Computed values

Formula & Symmetry & Functional & Result \\
\hline
B1 PbSe & - & PET-OMat-S (machine-learned potential) & conventional cell volume 240.3 Å³; number of formula units Z 4; volume per atom 30.04 Å³ \\
Tl4CdHgS4 & P2/m, no. 10 & PET-OMAD-S (machine-learned potential) & unit-cell volume 263.1 Å³; number of formula units Z 1 \\
Sr2SO & Pmma & WC & cell volume V (Z = 2) 172.1 Å³; volume per atom 21.51 Å³ \\
CoPtNi$_{2}$ & P4/mmm & MACE-MPA-0 (machine-learned potential) & cell volume 49.27 Å³; number of formula units Z 1 \\
rock-salt ScN & Fm-3m & TPSS & volume of the conventional unit cell (Z = 4) 91.79 Å³ \\
Cr11Si24Te & F222 & r2SCANh & unit cell volume 1729 Å³; number of formula units Z 4 \\
4H-SiC & P63mc & PET-OMAD-S (machine-learned potential) & cell volume V 82.81 Å³; number of atoms in the cell 8 \\
VOF$_{3}$ & Imm2 & r2SCAN+D4 & volume of the unit cell 126.4 Å³; number of formula units Z 2; volume per atom 12.64 Å³ \\
TlCsSiO$_{4}$ & Cc & PBE & cell volume 540.4 Å³; number of atoms in the cell 28 \\
TiTe & Pnma & r2SCAN+rVV10 & unit cell volume 175.5 Å³; number of atoms in the cell 8 \\
Co$_{2}$RuSi$_{6}$ & Immm & PW91 & unit-cell volume 248.5 Å³; number of formula units Z 2 \\
Ni$_{6}$TiHf & Cmmm & vdW-DF & unit cell volume 205.8 Å³; number of atoms in the cell 16 \\
La2CuIrO6 & P-1 & r2SCAN+rVV10 & cell volume (10 atoms) 122.5 Å³; volume per atom 12.25 Å³ \\
SnCdNa$_{2}$Se$_{4}$ & I$\bar{4}$2m & r2SCAN+rVV10 & conventional cell volume (Z = 2) 481.1 Å³; volume per atom 30.07 Å³ \\
GaN & P4$_{2}$/mnm & PET-OMAD-S (machine-learned potential) & unit cell volume 95.30 Å³; number of formula units Z 4; volume per atom 11.91 Å³ \\
LaKGeF$_{6}$ & P3 & r2SCAN & unit-cell volume (Z = 1) 139.7 Å³; volume per atom 15.52 Å³ \\